monoclinic CuNiCa3 (space group P21/m, monoclinic) was studied in r2SCAN, where its E_hull equals 57 meV atom⁻¹, its cohesive energy Ec equals 3.00 eV atom⁻¹, its density of states at the Fermi level equals 0.59 per eV per atom, its band value of the electronic specific heat coefficient equals 6.95 mJ/(mol K²) and its ρ equals 3.13 g/cm3.